{"formula": "Tl₂Ru₂O₇", "sg": "#227", "xc": "r2SCAN meta-GGA", "unit cell volume [Å³]": 1067, "number of formula units Z": 8, "volume per atom [Å³]": 12.12}
{"formula": "Nb₂Fe₇", "sg": "#69", "xc": "DFT (PBEsol)", "unit cell volume (36 atoms) [Å³]": 437.3, "volume per atom [Å³]": 12.15}
{"formula": "CaGaSiN₃", "sg": "#9", "xc": "HSE06 hybrid DFT", "unit cell volume [Å³]": 288.7, "number of atoms in the cell": 24}
{"formula": "K₂WCl₆", "sg": "#225", "xc": "DFT (PBE)", "cell volume V (36 atoms) [Å³]": 982.9}
{"formula": "LaZrOS₂", "sg": "#62", "xc": "r2SCAN+rVV10", "unit-cell volume (Z = 4) [Å³]": 383.0}
{"formula": "CuAu-type NiPt", "xc": "DFT (PBE)", "unit cell volume (Z = 1) [Å³]": 26.78, "volume per atom [Å³]": 13.39}
{"formula": "IrV₅Te₁₂", "sg": "#8", "xc": "r2SCAN+rVV10", "volume of the unit cell (36 atoms) [Å³]": 937.8}
{"formula": "ThMgAl44Si14", "sg": "P4/m", "xc": "r2SCAN meta-GGA", "unit cell volume (Z = 1) [Å³]": 970.8, "volume per atom [Å³]": 16.18}
{"formula": "TiW₂Tc", "sg": "#51", "xc": "r2SCAN meta-GGA", "unit-cell volume (8 atoms) [Å³]": 123.4, "volume per atom [Å³]": 15.42}
{"formula": "LuSc3O6", "sg": "P21/m", "xc": "r2SCAN meta-GGA", "unit cell volume (20 atoms) [Å³]": 231.6}
{"formula": "Ba₈RhAg₂Au", "sg": "#10", "xc": "r2SCAN meta-GGA", "unit cell volume (Z = 1) [Å³]": 579.6}
{"formula": "ZrMo₂ Laves phase", "xc": "vdW-DF-cx", "unit cell volume (24 atoms) [Å³]": 428.7, "volume per atom [Å³]": 17.86}
{"formula": "Nb₅MoC₆", "sg": "#63", "xc": "r2SCAN meta-GGA", "unit cell volume [Å³]": 529.9, "number of atoms in the cell": 48}
{"formula": "LiScPd2", "sg": "Fm-3m", "xc": "r2SCAN meta-GGA", "volume of the conventional unit cell [Å³]": 251.4, "number of formula units Z": 4}
{"formula": "Zn5HgTe6", "sg": "P1", "xc": "Stillinger-Weber (force field)", "remark": "doubtful: it relaxed to a cell whose proportions differ from the given one's by over 8%", "conventional cell volume (12 atoms) [Å³]": 328.7}
{"formula": "Ti3Zr2N5", "sg": "R-3m", "xc": "DFT-LDA", "unit cell volume (hexagonal axes) [Å³]": 302.7, "number of atoms in the cell": 30}